Computed values

Within r2SCAN meta-GGA, a (110)-oriented surface of Ba5Nb2O10 in Cmc2_1, #36 (half a plane of Ba4O2 termination above O, from the bulk band edges) is found to have an E_vac − E_VBM of 4.14 eV.